{"compound": "HgZn3Te4", "space_group": "Pmn21", "system": "at 300 K", "method": "r2SCAN+rVV10", "frequency at 50% cumulative lattice thermal conductivity [1/cm]": 22, "frequency at 90% cumulative lattice thermal conductivity [1/cm]": 79}
{"compound": "Cu2Ga2SeS3", "space_group": "C2", "system": "Ga on the Cu site (Ga_Cu), in the growth that favours it most", "method": "r2SCAN with HSE06 band edges", "remark": "further charges may be stable", "defect formation energy of the +2 charge state for E_F at the valence band edge [eV]": -0.39, "defect formation energy of the 0 charge state for E_F at the valence band edge [eV]": 2.21}
{"compound": "ZnGaAlS3O", "space_group": "P1", "method": "PBEsol", "static dielectric constant κ": 8.5}
{"compound": "Fm-3m BaO(100) on Immm RbO(011)", "method": "r2SCAN+rVV10 with HSE06 band edges", "VBO (BaO relative to RbO) [eV]": -0.411, "CBO (BaO relative to RbO) [eV]": -0.683}
{"compound": "Sc7Au2Te2", "space_group": "Imm2", "method": "r2SCAN", "elastic constant C44 [GPa]": 38.0, "elastic constant C55 [GPa]": 46.2, "elastic constant C66 [GPa]": 58.4}
{"compound": "ZrNbReSiO10", "space_group": "P42", "method": "r2SCAN", "cell volume per atom [Å^3/atom]": 13.2}
{"compound": "half-Heusler ZrNiSn", "space_group": "F-43m", "system": "at 600 K", "method": "r2SCAN", "50% thermal conductivity accumulation frequency at 100 nm grain size [1/cm]": 107, "90% thermal conductivity accumulation frequency at 100 nm grain size [1/cm]": 179}
{"compound": "a-La0.9Al0.1O1.5/4H-SiC interface", "method": "dielectric-dependent PBE0", "remark": "a learned potential made the glass", "calculated electronic band gap of the insulating layer [eV]": 5.28}